With HSE06 hybrid DFT, we obtain for orthorhombic Cu₂S (copper(I) sulfide) [Cmcm] a total magnetic moment per atom of 0.0 μB per atom.
Calculations on P4mm PbTiO3(100) on Fd-3m Ge(100) with r2SCAN+rVV10 with HSE06 band edges yield a band offset VBM(PbTiO₃) − VBM(Ge) of -2.41 eV and a band offset CBM(PbTiO₃) − CBM(Ge) of -0.22 eV.